Calculated properties

formula  theory  result
cubic LaNi₂(100) on a trigonal Sb₂Te(0001) substrate  r2SCAN+rVV10  smallest cross-interface atomic separation 2.48 angstrom; contact potential difference Φ(LaNi₂) − Φ(Sb₂Te) -1.55 eV
hexagonal chromium aluminum carbide (101̄0) on a cubic germanium telluride (100) substrate  r2SCAN+rVV10  smallest cross-interface atomic separation 2.36 angstrom; interface dipole potential 0.30 eV
hexagonal magnesium(0001) on a monoclinic yttrium oxyorthogermanate (201̄) substrate  r2SCAN+rVV10  smallest cross-interface atomic separation 2.02 angstrom; interface dipole potential 1.16 eV
bcc molybdenum(100) on a monoclinic alumina(100) substrate  r2SCAN+rVV10  smallest cross-interface atomic separation 2.30 angstrom; interface dipole potential 0.83 eV
hexagonal molybdenum disulfide (0001) on a cubic silicon(111) substrate, fit 2  r2SCAN+rVV10  smallest cross-interface atomic separation 2.44 angstrom
P4/mmm TiAl(110) on Cmc21 SrBi2Ta2O9(100)  r2SCAN+rVV10  smallest cross-interface atomic separation 1.75 angstrom; interface dipole potential -1.95 eV
P63/mmc Ru(10-10) on I4/mmm Sr2ZnN2(110)  r2SCAN+rVV10  smallest cross-interface atomic separation 2.03 angstrom; interface dipole potential 2.71 eV
hexagonal Zr₅Al₃C(0001) on a cubic TmAu(111) substrate  r2SCAN+rVV10  smallest cross-interface atomic separation 2.42 angstrom
cubic MgRh₂O₄(100) on a tetragonal bismuth oxyfluoride (001) substrate  r2SCAN+rVV10  smallest cross-interface atomic separation 1.89 angstrom
tetragonal Sr₂Nb₅O₉(001) on a cubic strontium oxide (100) substrate  r2SCAN+rVV10  smallest cross-interface atomic separation 2.36 angstrom; interface dipole potential 1.41 eV
1T-PtTe₂(0001) on a cubic dysprosium oxide (110) substrate  r2SCAN+rVV10  smallest cross-interface atomic separation 2.95 angstrom; interface dipole potential 0.62 eV
R-3m MoB2(10-14) on R3m BaTiO3(11-20)  r2SCAN+rVV10  smallest cross-interface atomic separation 1.44 angstrom; interface dipole potential 1.33 eV
rutile ruthenium dioxide (101) on a tetragonal barium tungstate (101) substrate  r2SCAN+rVV10  smallest cross-interface atomic separation 2.19 angstrom; interface dipole potential 1.98 eV
Ima2 Ca2Ga2O5(110) on Fd-3m Si(100)  r2SCAN+rVV10  smallest cross-interface atomic separation 1.58 angstrom; interface dipole potential -2.09 eV
fcc thorium(111) on a rhombohedral RbSmSe₂(101̄4) substrate  r2SCAN+rVV10  smallest cross-interface atomic separation 3.09 angstrom
monoclinic CuAl(001) on a rhombohedral copper gallium oxide (011̄2) substrate  r2SCAN+rVV10  smallest cross-interface atomic separation 1.86 angstrom; interface dipole potential -0.14 eV
bcc niobium(111) on a cubic zirconia(111) substrate, fit 2  r2SCAN+rVV10  smallest cross-interface atomic separation 2.04 angstrom; interface dipole potential 0.0627 eV
cubic SiC₂N₄(100) on a tetragonal Cs₂HgO₂(001) substrate  r2SCAN+rVV10  smallest cross-interface atomic separation 3.08 angstrom
fcc aluminum(111) on a xenotime terbium phosphate (110) substrate  r2SCAN+rVV10  smallest cross-interface atomic separation 1.95 angstrom; interface dipole potential 0.664 eV
hexagonal InGaO₃(0001) on a silica(110) (I4̄2d) substrate  r2SCAN+rVV10  smallest cross-interface atomic separation 1.60 angstrom
C2/m CuAl(10-1) on R-3m RbDyO2(10-14)  r2SCAN+rVV10  smallest cross-interface atomic separation 1.81 angstrom; interface dipole potential 3.65 eV
fcc platinum(111) on a hexagonal sodium arsenide (0001) substrate  r2SCAN+rVV10  smallest cross-interface atomic separation 2.40 angstrom; interface dipole potential 3.90 eV
C15 HfMo₂(111) on a triclinic CaGe₂O₅(010) substrate  r2SCAN+rVV10  smallest cross-interface atomic separation 2.04 angstrom; interface dipole potential -0.63 eV
monoclinic Ti₈Se₃(001) on a cubic SiGe(110) substrate  r2SCAN+rVV10  smallest cross-interface atomic separation 2.49 angstrom; interface dipole potential -1.19 eV